{"formula": "kesterite CuAgZnSnS4", "xc": "r²SCAN+D3(BJ)-ATM", "cell volume (Z = 2) [Å³]": 336.7, "volume per atom [Å³]": 21.05}